Simulation summary

According to DFT (LDA), half-Heusler IrTiAs (F-43m) has a volume of the unit cell of 198.3 Å³ and a number of atoms in the cell of 12.
At the DFT (r2SCAN) level, δ′-Al₃Li (Pm-3m) shows a volume of the unit cell of 64.04 Å³ and a number of atoms in the cell of 4.
At the hybrid DFT (HSE06) level, rock-salt HoN shows a volume of the unit cell of 114.0 Å³, a number of formula units Z of 4 and a volume per atom of 14.25 Å³.
According to DFT (r2SCAN), ScSbTe₃ (R3m) has a volume of the unit cell (hexagonal axes, 15 atoms) of 483.2 Å³ and a volume per atom of 32.21 Å³.
According to DFT (r2SCAN), V4N3 (I4/mmm) has a volume of the unit cell (Z = 2) of 131.3 Å³.
According to DFT (PBEsol), AlCaBr₆ (Fm-3m) has a volume of the unit cell of 1191 Å³, a number of atoms in the cell of 32 and a volume per atom of 37.21 Å³.
At the DFT (r2SCAN) level, GeO₂ (P2₁/c) shows a volume of the unit cell (24 atoms) of 360.1 Å³ and a volume per atom of 15.00 Å³.
According to r²SCAN+D3(BJ)-ATM, ZnK₂Cl₄ (I4/mmm) has a volume of the unit cell (Z = 2) of 365.4 Å³.
According to SevenNet-l3i5 (machine-learned potential), ZrSiO4 (P21212) has a volume of the unit cell of 124.7 Å³ and a number of atoms in the cell of 12.
According to rev-vdW-DF2, PbSi₃C₃Sn (P3m1) has a volume of the unit cell (Z = 2) of 249.3 Å³ and a volume per atom of 15.58 Å³.
According to GFN1-xTB (tight binding), Pt has a volume of the unit cell (4 atoms) of 69.28 Å³ and a volume per atom of 17.32 Å³.
At the vdW-DF3-opt1 level, Cd4HgSe5 (R3m) shows a volume of the unit cell (hexagonal axes, 30 atoms) of 861.4 Å³ and a volume per atom of 28.71 Å³.